Computed values

Task: estimate the r2SCAN result for Co21Cr2B6 [Fm-3m, No. 225].
Answer: distance to the convex hull 60 meV/atom, E_coh 5.02 eV per atom, density of states at the Fermi energy 0.93 per eV per atom, unenhanced Sommerfeld coefficient γ 63.8 mJ/(mol K²) and D_calc 8.33 g/cm3

Task: estimate the r2SCAN result for Ga2NiFe6 [Immm, No. 71].
Answer: distance to the convex hull 94 meV/atom, E_coh 4.32 eV per atom, density of states at the Fermi energy 0.62 per eV per atom, unenhanced Sommerfeld coefficient γ 13.23 mJ/(mol K²) and D_calc 8.10 g/cm3

Task: estimate the r2SCAN result for Al2HfGe [I4/mmm, No. 139].
Answer: distance to the convex hull 33 meV/atom, E_coh 4.74 eV per atom, density of states at the Fermi energy 0.36 per eV per atom, unenhanced Sommerfeld coefficient γ 3.36 mJ/(mol K²), D_calc 7.50 g/cm3 and formation energy per atom including spin-orbit coupling -0.383 eV per atom

Q: What does r2SCAN give for Ru3Gd2Ge5 [Ibam, No. 72]?
A: The distance to the convex hull is 0.0 meV/atom, the E_coh is 5.29 eV per atom, the density of states at the Fermi energy is 0.14 per eV per atom, the unenhanced Sommerfeld coefficient γ is 3.2 mJ/(mol K²) and the D_calc is 9.20 g/cm3.

Task: estimate the r2SCAN result for AuNiLa3 [C2/m, No. 12].
Answer: distance to the convex hull 17 meV/atom, E_coh 4.44 eV per atom, density of states at the Fermi energy 0.75 per eV per atom, unenhanced Sommerfeld coefficient γ 8.90 mJ/(mol K²), D_calc 7.92 g/cm3 and formation energy per atom including spin-orbit coupling -0.480 eV per atom

Task: estimate the r2SCAN+rVV10 result for TcCe3I3 [P2_1/m, No. 11].
Answer: distance to the convex hull 0.0 meV/atom, E_coh 4.48 eV per atom, density of states at the Fermi energy 0.70 per eV per atom, unenhanced Sommerfeld coefficient γ 11.48 mJ/(mol K²), D_calc 6.09 g/cm3 and formation energy per atom including spin-orbit coupling -1.029 eV per atom

Task: estimate the r2SCAN result for FeMo3Nb4 [Pmmm, No. 47].
Answer: distance to the convex hull 46 meV/atom, E_coh 5.97 eV per atom, density of states at the Fermi energy 0.68 per eV per atom, unenhanced Sommerfeld coefficient γ 12.80 mJ/(mol K²) and D_calc 9.14 g/cm3

Q: What does r2SCAN give for BiAu6Pd2 [C2/m, No. 12]?
A: The distance to the convex hull is 62 meV/atom, the E_coh is 3.49 eV per atom, the density of states at the Fermi energy is 0.32 per eV per atom, the unenhanced Sommerfeld coefficient γ is 6.84 mJ/(mol K²), the D_calc is 16.43 g/cm3 and the formation energy per atom including spin-orbit coupling is -0.020 eV per atom.

Q: What does r2SCAN+rVV10 give for FeCoSe4 [P2/m, No. 10]?
A: The distance to the convex hull is 69 meV/atom, the E_coh is 3.74 eV per atom, the density of states at the Fermi energy is 0.46 per eV per atom, the unenhanced Sommerfeld coefficient γ is 6.54 mJ/(mol K²) and the D_calc is 6.42 g/cm3.

Q: What does r2SCAN give for RhNiCo6 [Amm2, No. 38]?
A: The distance to the convex hull is 32 meV/atom, the E_coh is 4.79 eV per atom, the density of states at the Fermi energy is 0.85 per eV per atom, the unenhanced Sommerfeld coefficient γ is 16.08 mJ/(mol K²) and the D_calc is 9.47 g/cm3.

Task: estimate the r2SCAN result for Co2MgLa2 [P4/mbm, No. 127].
Answer: distance to the convex hull 129 meV/atom, E_coh 3.76 eV per atom, density of states at the Fermi energy 0.59 per eV per atom, unenhanced Sommerfeld coefficient γ 6.95 mJ/(mol K²) and D_calc 5.82 g/cm3

Task: estimate the r2SCAN result for Y3Au4In7 [C2/m].
Answer: distance to the convex hull 37 meV/atom, E_coh 3.66 eV per atom, density of states at the Fermi energy 0.32 per eV per atom, unenhanced Sommerfeld coefficient γ 10.4 mJ/(mol K²), D_calc 9.65 g/cm3 and formation energy per atom including spin-orbit coupling -0.622 eV per atom

Q: What does r2SCAN+rVV10 give for AgRb4Cl7 [C2/m, No. 12]?
A: The distance to the convex hull is 77 meV/atom, the E_coh is 2.97 eV per atom, the density of states at the Fermi energy is 0.007 per eV per atom, the unenhanced Sommerfeld coefficient γ is 0.19 mJ/(mol K²) and the D_calc is 2.99 g/cm3.

Q: What does r2SCAN give for Ca2In5Ga [I4/mmm]?
A: The distance to the convex hull is 75 meV/atom, the E_coh is 2.76 eV per atom, the density of states at the Fermi energy is 0.38 per eV per atom, the unenhanced Sommerfeld coefficient γ is 7.20 mJ/(mol K²) and the D_calc is 6.06 g/cm3.

Q: What does r2SCAN give for Sc5YSe6 [C2/m, No. 12]?
A: The distance to the convex hull is 36 meV/atom, the E_coh is 5.11 eV per atom, the density of states at the Fermi energy is 0.58 per eV per atom, the unenhanced Sommerfeld coefficient γ is 16.3 mJ/(mol K²) and the D_calc is 5.20 g/cm3.

Task: estimate the r2SCAN result for Ni3Er2B6 [Cmmm, No. 65].
Answer: distance to the convex hull 0.0 meV/atom, density of states at the Fermi energy 0.33 per eV per atom, unenhanced Sommerfeld coefficient γ 8.5 mJ/(mol K²), D_calc 8.47 g/cm3 and μ_net without 4f moments 0.52 μB per formula unit